Calculated properties

wurtzite Si0.5Ge0.5 (space group P6_3mc, No. 186) (P = 4 GPa) was studied in Tersoff (force field), where its lowest zone-center optical phonon frequency (negative if imaginary) equals 126.2 cm-1.